{"compound": "BaSi", "space_group": "Cmcm", "method": "DFT (PBEsol)", "cell volume (8 atoms) [Å³]": 240.3}
{"compound": "La5Zn3", "space_group": "I4/mcm", "method": "r2SCAN meta-GGA", "cell volume (32 atoms) [Å³]": 915.8}
{"compound": "YVO4", "space_group": "I41/amd", "method": "r2SCAN+U", "cell volume [Å³]": 319.4, "number of formula units Z": 4, "volume per atom [Å³]": 13.31}
{"compound": "RbLiHgF6", "space_group": "P312", "method": "r2SCAN meta-GGA", "cell volume [Å³]": 155.4, "number of formula units Z": 1}
{"compound": "TiFeP", "space_group": "Pnma", "method": "r2SCAN meta-GGA", "cell volume [Å³]": 150.7, "number of formula units Z": 4, "volume per atom [Å³]": 12.56}
{"compound": "CsGaS2-mC16", "method": "PBE+D3", "cell volume [Å³]": 513.9, "number of formula units Z": 4}
{"compound": "BiInS", "space_group": "C2/m", "method": "rev-vdW-DF2", "cell volume (Z = 4) [Å³]": 357.1}
{"compound": "LiReO4", "space_group": "I-4", "method": "MACE-MPA-0 (machine-learned potential)", "remark": "doubtful", "cell volume (12 atoms) [Å³]": 318.8}
{"compound": "V2Al2B", "space_group": "Amm2", "method": "DFT (PBEsol)", "cell volume [Å³]": 263.7, "number of atoms in the cell": 20}
{"compound": "RbKAu2I4", "space_group": "I222", "method": "r2SCAN+rVV10", "cell volume [Å³]": 623.4, "number of atoms in the cell": 16}
{"compound": "La4CuAl3O12", "space_group": "C2/c", "method": "r2SCAN meta-GGA", "cell volume (Z = 4) [Å³]": 886.4}
{"compound": "Ra2SrMoO6", "space_group": "P21", "method": "r2SCAN meta-GGA", "cell volume (20 atoms) [Å³]": 340.8}
{"compound": "Hf2V3Pt", "space_group": "R-3m", "method": "HSEsol+SOC", "cell volume (hexagonal axes) [Å³]": 283.5, "number of formula units Z": 3}
{"compound": "NaBaP3O9", "space_group": "P212121", "method": "LAK", "cell volume (56 atoms) [Å³]": 781.8}
{"compound": "Ca3AuSn3Ge2", "space_group": "P-62m", "method": "r2SCAN meta-GGA", "cell volume [Å³]": 221.7, "number of atoms in the cell": 9, "volume per atom [Å³]": 24.63}
{"compound": "Ruddlesden-Popper Ba2ZrO4", "space_group": "I4/mmm", "method": "r2SCAN meta-GGA", "cell volume (14 atoms) [Å³]": 237.2}